Computed values

According to r²SCAN+rVV10, a trigonal Co2AlSi2(0001)/orthorhombic Ta3N5(001) junction has a shortest distance across the interface of 1.78 Å and an interface dipole (ID) of 1.79 eV.

At the r²SCAN+rVV10 level, a tetragonal Ti5Se4(100)/cubic PbS(110) junction shows a shortest distance across the interface of 2.35 Å.

At the r²SCAN+rVV10 level, a tetragonal MgGeP2(001)/cubic BaSnO3(100) junction shows a shortest distance across the interface of 1.67 Å.

At the r²SCAN+rVV10 level, a cubic Ti3AlN(111)/trigonal HfSe2(0001) junction shows a shortest distance across the interface of 2.49 Å and an interface dipole (ID) of -0.43 eV.